Computed values

| Compound | Space group | Method | Result |
|---|---|---|---|
| TlMg$_{2}$Li | Fm$\bar{3}$m | PBE+D3 | unit cell volume (16 atoms) 332.2 Å³ |
| TaZn2 | Fd-3m | r2SCAN meta-GGA | cell volume 349.2 Å³; number of formula units Z 8 |
| GeBiSe3 | R-3 | r2SCAN+D3(BJ) | unit cell volume (hexagonal axes, 30 atoms) 833.2 Å³ |
| chalcopyrite SnZnAs$_{2}$ | I$\bar{4}$2d | r2SCAN+rVV10 | unit cell volume 399.4 Å³; number of atoms in the cell 16 |
| GaSr$_{2}$SbO$_{6}$ | I4/m | HSEsol | unit cell volume 237.0 Å³; number of formula units Z 2 |
| SnSrP | P4/nmm | DFT (PBEsol) | unit cell volume (6 atoms) 165.9 Å³ |
| LuS | F-43m | r2SCAN+D3(BJ) | conventional cell volume 205.4 Å³; number of formula units Z 4 |
| SnNb$_{2}$Ta | Ama2 | r2SCAN meta-GGA | unit cell volume 297.8 Å³; number of atoms in the cell 16 |
| NbMnRuIr | F-43m | DFT (PBEsol) | unit-cell volume 234.1 Å³; number of formula units Z 4 |
| FeSbO$_{4}$ | I4$_{1}$md | DFT (PBEsol) | unit cell volume 264.2 Å³; number of formula units Z 4; volume per atom 11.01 Å³ |
| Mo$_{4}$K$_{2}$O$_{13}$ | P6 | r2SCAN meta-GGA | volume of the unit cell 835.6 Å³; number of formula units Z 3 |
| Ga$_{2}$AlB$_{3}$N$_{3}$P$_{3}$ | P$\bar{6}$2m | DFT-LDA | unit-cell volume 173.4 Å³; number of formula units Z 1 |
| Fe$_{2}$WZr | P4/mmm | EAM (force field) | cell volume V 57.46 Å³; number of atoms in the cell 4; volume per atom 14.37 Å³ |
| TaAlN$_{2}$ | P6$_{3}$/mmc | r2SCAN meta-GGA | unit cell volume 75.28 Å³; number of formula units Z 2; volume per atom 9.410 Å³ |
| GaAgAu$_{2}$ | Pnma | r2SCAN meta-GGA | unit cell volume (16 atoms) 281.6 Å³ |
| Al$_{2}$CuPdIr$_{2}$Ti$_{2}$ | P$\bar{4}$m2 | r2SCAN meta-GGA | volume of the unit cell (8 atoms) 114.0 Å³; volume per atom 14.25 Å³ |